SrNi2P4 [No. 70] / r²SCAN / crystallographic density Dx 4.68 g/cc / decomposition energy ΔEd (compound minus competing phases) -27 meV per atom / cohesive energy per atom 4.25 eV/atom / DOS at the Fermi level 0.34 per eV per atom
CeMn2Ge2N [No. 123] / r²SCAN / crystallographic density Dx 7.23 g/cc / decomposition energy ΔEd (compound minus competing phases) 42 meV per atom / cohesive energy per atom 4.50 eV/atom / DOS at the Fermi level 0.45 per eV per atom
NiAl3 [No. 63] / GGA-PBE / crystallographic density Dx 3.91 g/cc / decomposition energy ΔEd (compound minus competing phases) 38 meV per atom / cohesive energy per atom 4.13 eV/atom / DOS at the Fermi level 0.26 per eV per atom [measured: NiAl3 (ε, Pnma): density 3.95 g/cm³]
hexagonal Li3Sb [No. 194] / r²SCAN / crystallographic density Dx 3.006 g/cc / mean nearest-neighbour (NN) spacing 2.700 angstrom / unit-cell edge length a 4.676 angstrom / unit-cell edge length c 8.320 angstrom / average Li-site bond length (first coordination sphere) 2.963 angstrom [measured: density 2.98 g/cm³ (α, from unit cell), a = 4.71, c = 8.326 Å (α)]
Mg2Al2Te2S3 [C2] / r2SCAN+rVV10 / crystallographic density Dx 3.20 g/cc / cohesive energy per atom 3.91 eV/atom
LiInGa [Pnma], no spin / r²SCAN / crystallographic density Dx 5.22 g/cc / cohesive energy per atom 2.49 eV/atom / DOS at the Fermi level 0.211 per eV per atom
ScNbO4 [No. 12] / r²SCAN / crystallographic density Dx 4.08 g/cc / decomposition energy ΔEd (compound minus competing phases) 21 meV per atom / cohesive energy per atom 6.98 eV/atom
ThSi2 [No. 191] / r²SCAN / crystallographic density Dx 7.81 g/cc / cohesive energy per atom 5.72 eV/atom / DOS at the Fermi level 0.43 per eV per atom [measured: density 7.78 g/cm³ (β, hexagonal, theoretical (X-ray) density)]